First-principles data

Formula & Symmetry & Case & Theory & Result \\
\hline
Y6GaSi2 & Immm & - & r²SCAN & average volume of yttrium atoms by Bader partitioning 21.9 Å3; average volume of gallium atoms by Bader partitioning 40.7 Å3; average volume of silicon atoms by Bader partitioning 30.0 Å3 \\
KTaN$_{2}$ (1 1 0) surface & I-42d & film thickness 6.1 Å & r²SCAN & E$_{vac}$ − E$_{CBM}$ 2.48 eV \\